Simulation summary

formula & space group & method & remark & result \\
\hline
Rb$_2$Au$_3$Tl & No. 51 & HSE06 + spin-orbit coupling & - & intrinsic carrier conc. (T = 300 K) 2.1e+20 cm⁻³; intrinsic carrier conc. (T = 600 K) 2.3e+20 cm⁻³; intrinsic carrier conc. (T = 900 K) 2.7e+20 cm⁻³ \\
La$_3$BO$_3$N$_2$ & No. 62 & r2SCAN + spin-orbit coupling & - & intrinsic carrier conc. (T = 900 K) 1.2e+16 cm⁻³ \\
CuGa2AsTe2 & I-4m2 & r2SCAN + spin-orbit coupling & The undoped crystal's own electrons and holes change the coefficient by 10 μV/K or more up to 10¹⁹ per cm³ at 600 K and up to 10¹⁹ at 900 K, and the second set's often at heavier doping and lower temperature too. Those values, of which some even have their sign reversed, hang on the gap, and on giving electrons and holes the same relaxation time. r2SCAN usually makes a gap too narrow. HSE06 gives these bands a gap of 0.77 eV & intrinsic carrier conc. (T = 300 K) 5.2e+15 cm⁻³; intrinsic carrier conc. (T = 600 K) 5.4e+17 cm⁻³; intrinsic carrier conc. (T = 900 K) 4.5e+18 cm⁻³ \\
HgZnSe$_2$ & No. 31 & HSE06 + spin-orbit coupling & - & intrinsic carrier conc. (T = 600 K) 3.6e+15 cm⁻³; intrinsic carrier conc. (T = 900 K) 1.1e+17 cm⁻³ \\
Ba3Sb2P & P-62m & HSE06 + spin-orbit coupling & - & intrinsic carrier conc. (T = 300 K) 6.8e+13 cm⁻³; intrinsic carrier conc. (T = 600 K) 1e+17 cm⁻³; intrinsic carrier conc. (T = 900 K) 1.7e+18 cm⁻³ \\
Ag3AsS3 & R3c & r2SCAN + spin-orbit coupling & - & intrinsic carrier conc. (T = 900 K) 2.5e+16 cm⁻³ \\
trigonal GST225 & - & r2SCAN + spin-orbit coupling & The undoped crystal's own electrons and holes change the coefficient by 10 μV/K or more up to 10¹⁸ per cm³ at 300 K, up to 10¹⁹ at 600 K and up to 10²⁰ at 900 K, and the second set's often at heavier doping and lower temperature too. Those values hang on the gap, and on giving electrons and holes the same relaxation time. r2SCAN usually makes a gap too narrow. HSE06 gives these bands a gap of 0.25 eV & intrinsic carrier conc. (T = 300 K) 3.3e+17 cm⁻³; intrinsic carrier conc. (T = 600 K) 4.6e+18 cm⁻³; intrinsic carrier conc. (T = 900 K) 2.1e+19 cm⁻³ \\
FePSe & No. 14 & r2SCAN + spin-orbit coupling & The undoped crystal's own electrons and holes change the coefficient by 10 μV/K or more up to 10¹⁹ per cm³ at 900 K, and the second set's often at heavier doping and lower temperature too. Those values, of which some even have their sign reversed, hang on the gap, and on giving electrons and holes the same relaxation time. r2SCAN usually makes a gap too narrow & intrinsic carrier conc. (T = 600 K) 2e+16 cm⁻³; intrinsic carrier conc. (T = 900 K) 1.7e+18 cm⁻³ \\
AgPdO$_2$ & No. 10 & r2SCAN + spin-orbit coupling & The undoped crystal's own electrons and holes change the coefficient by 10 μV/K or more up to 10¹⁸ per cm³ at 300 K, up to 10²⁰ at 600 K and up to 10²¹ at 900 K, and the second set's often at heavier doping and lower temperature too. Those values, of which some even have their sign reversed, hang on the gap, and on giving electrons and holes the same relaxation time. r2SCAN usually makes a gap too narrow. HSE06 gives these bands a gap of 1.23 eV & intrinsic carrier conc. (T = 300 K) 5.6e+17 cm⁻³; intrinsic carrier conc. (T = 600 K) 1.9e+19 cm⁻³; intrinsic carrier conc. (T = 900 K) 8e+19 cm⁻³ \\
YAlC & No. 63 & HSE06 + spin-orbit coupling & - & intrinsic carrier conc. (T = 300 K) 8.3e+20 cm⁻³; intrinsic carrier conc. (T = 600 K) 8.5e+20 cm⁻³; intrinsic carrier conc. (T = 900 K) 8.8e+20 cm⁻³ \\
Sc$_2$Rh$_5$GeB$_2$ & No. 127 & r2SCAN + spin-orbit coupling & The undoped crystal's own electrons and holes change the coefficient by 10 μV/K or more up to 10²¹ per cm³ at 300 K, up to 10²¹ at 600 K and up to 10²¹ at 900 K, and the second set's often at heavier doping and lower temperature too. Those values, of which some even have their sign reversed, hang on the overlap, and on giving electrons and holes the same relaxation time. r2SCAN can close a real gap. HSE06 gives these bands no gap & intrinsic carrier conc. (T = 300 K) 5e+21 cm⁻³; intrinsic carrier conc. (T = 600 K) 5e+21 cm⁻³; intrinsic carrier conc. (T = 900 K) 5.1e+21 cm⁻³ \\
marcasite ruthenium diphosphide & - & HSE06 + spin-orbit coupling & - & intrinsic carrier conc. (T = 600 K) 3e+15 cm⁻³; intrinsic carrier conc. (T = 900 K) 1.9e+17 cm⁻³ \\
Ag$_2$CdGeTe$_2$Se$_2$ & No. 5 & r2SCAN + spin-orbit coupling & The undoped crystal's own electrons and holes change the coefficient by 10 μV/K or more up to 10¹⁹ per cm³ at 600 K and up to 10²⁰ at 900 K, and the second set's often at heavier doping and lower temperature too. Those values, of which some even have their sign reversed, hang on the gap, and on giving electrons and holes the same relaxation time. r2SCAN usually makes a gap too narrow. HSE06 gives these bands a gap of 0.67 eV & intrinsic carrier conc. (T = 300 K) 2.4e+16 cm⁻³; intrinsic carrier conc. (T = 600 K) 9.2e+17 cm⁻³; intrinsic carrier conc. (T = 900 K) 5e+18 cm⁻³ \\
Ba$_2$GaSnAs & No. 11 & HSE06 + spin-orbit coupling & - & intrinsic carrier conc. (T = 300 K) 2.4e+17 cm⁻³; intrinsic carrier conc. (T = 600 K) 5.9e+18 cm⁻³; intrinsic carrier conc. (T = 900 K) 2.3e+19 cm⁻³ \\
Ba$_3$Ag$_2$Te$_4$ & No. 12 & r2SCAN + spin-orbit coupling & - & intrinsic carrier conc. (T = 900 K) 8.5e+15 cm⁻³ \\
CdZnGe2P4 & I-4 & r2SCAN + spin-orbit coupling & - & intrinsic carrier conc. (T = 900 K) 1.7e+16 cm⁻³ \\
CdGa$_4$Sb$_4$S & No. 160 & r2SCAN + spin-orbit coupling & The undoped crystal's own electrons and holes change the coefficient by 10 μV/K or more up to 10¹⁸ per cm³ at 600 K and up to 10¹⁹ at 900 K, and the second set's often at heavier doping and lower temperature too. Those values, of which some even have their sign reversed, hang on the gap, and on giving electrons and holes the same relaxation time. r2SCAN usually makes a gap too narrow. HSE06 gives these bands a gap of 0.55 eV & intrinsic carrier conc. (T = 300 K) 1.2e+16 cm⁻³; intrinsic carrier conc. (T = 600 K) 4e+17 cm⁻³; intrinsic carrier conc. (T = 900 K) 2e+18 cm⁻³ \\
YbMgGa$_4$ & No. 187 & r2SCAN + spin-orbit coupling & The undoped crystal's own electrons and holes change the coefficient by 10 μV/K or more up to 10²¹ per cm³ at 300 K, up to 10²¹ at 600 K and up to 10²¹ at 900 K, and the second set's often at heavier doping and lower temperature too. Those values, of which some even have their sign reversed, hang on the overlap, and on giving electrons and holes the same relaxation time. r2SCAN can close a real gap. HSE06 gives these bands no gap & intrinsic carrier conc. (T = 300 K) 1.2e+21 cm⁻³; intrinsic carrier conc. (T = 600 K) 1.6e+21 cm⁻³; intrinsic carrier conc. (T = 900 K) 2.1e+21 cm⁻³ \\
Ca$_4$Te$_2$SeS & No. 10 & HSE06 + spin-orbit coupling & - & intrinsic carrier conc. (T = 900 K) 2.8e+14 cm⁻³ \\
BiGaRh$_2$S$_6$ & No. 11 & HSE06 + spin-orbit coupling & - & intrinsic carrier conc. (T = 900 K) 2.9e+16 cm⁻³ \\
AuInS & No. 14 & HSE06 + spin-orbit coupling & - & intrinsic carrier conc. (T = 900 K) 3e+16 cm⁻³ \\